DFT results

Formula, Space group, Case, Theory, Remark, Result
Ga3 Ni2 Sc3, "P-62m, #189", -, DFT (r2SCAN), -, calculated band gap 0.00 eV
Ge1 Mn3, "Pm-3m, #221", shear strain of +3% between the [001] and [110] directions, PBEsol+DMFT, -, largest lasting moment of a d shell in the paramagnet 1.933 μB; largest instantaneous moment of a d shell 2.613 μB
RbDyO2(10-14) (R-3m) with a ZnS(110) (F-43m) overlayer, -, -, r2SCAN+rVV10, -, work of separation 0.691 J/m²; shortest distance across 1.95 Å; interface dipole 2.66 eV
Tl2BeF4(001) (Pnma) with a TaN(10-11) (P-6m2) overlayer, -, -, r2SCAN+rVV10, this method failed a lab check: work of separation, work of separation 1.64 J/m²